Computed values

Q: What does r²SCAN give for CsRbO₂Cl (space group #8)?
A: The unit cell volume (Z = 2) is 293.6 Å³ and the volume per atom is 29.36 Å³.

Q: What does r2SCAN+D4 give for Sb₄Te₃ (space group #166)?
A: The unit cell volume (hexagonal axes) is 656.0 Å³ and the number of formula units Z is 3.

Task: estimate the GGA-PBEsol result for Ba₂BiI (space group #166).
Answer: unit cell volume (hexagonal axes, Z = 3) 537.1 Å³

Task: estimate the r²SCAN result for zinc-blende ZnO.
Answer: cell volume (8 atoms) 94.72 Å³

Q: What does r2SCAN+rVV10 give for NaLaLu₂O₅ (space group #8)?
A: The unit cell volume (18 atoms) is 268.7 Å³ and the volume per atom is 14.93 Å³.

Q: What does HSE give for Zr₅MoSi₄ (space group #83)?
A: The conventional cell volume is 177.3 Å³ and the number of formula units Z is 1.

Task: estimate the r²SCAN result for MgPd₆Sb₂ (space group #12).
Answer: cell volume (18 atoms) 296.1 Å³

Task: estimate the GGA-PBE result for Ti₃Pt₃GeSi₂ (space group #189).
Answer: unit cell volume 139.1 Å³ and number of atoms in the cell 9